{"compound": "Pd9Tl2Pb", "space_group": "P4/mmm", "method": "r²SCAN", "total spin moment [μB/formula unit]": 0.00}
{"compound": "MnIrCoSi", "space_group": "Imm2", "method": "HSE12s", "remark": "another spin order may be lower", "total spin moment [μB/formula unit]": 5.27}
{"compound": "AgCuCdGeSe4", "space_group": "I-4", "method": "r2SCAN+rVV10", "total spin moment [μB/formula unit]": 0.00}
{"compound": "C2H3NCl4", "space_group": "P21/m", "method": "r2SCAN+D4", "total spin moment [μB/formula unit]": 0.00}
{"compound": "PtNO2F6", "space_group": "Cmmm", "method": "r²SCAN", "total spin moment [μB/formula unit]": 1.0}
{"compound": "Sn2GeSi", "space_group": "P-1", "method": "r²SCAN", "total spin moment [μB/formula unit]": 0.00}
{"compound": "PtBeSi3", "space_group": "R3m", "method": "r²SCAN", "total spin moment [μB/formula unit]": 0.00}
{"compound": "TlMnSbSe3", "space_group": "P21/m", "method": "r2SCAN+rVV10", "total spin moment [μB/formula unit]": 0.00}